DFT results

| compound | space group | theory | result |
|---|---|---|---|
| AgCNTe | R3m | HSE | unit cell volume (hexagonal axes, Z = 3) 362.0 Å³ |
| Ba2MnO3 | C2/c | r²SCAN+U | unit cell volume (Z = 8) 855.8 Å³; volume per atom 17.83 Å³ |
| Si2CGe | P-4m2 | GFN1-xTB (tight binding) | unit cell volume 65.23 Å³; number of atoms in the cell 4 |
| Zn12ScZrTi4O7N11 | Pc | HSE | unit cell volume (72 atoms) 884.2 Å³ |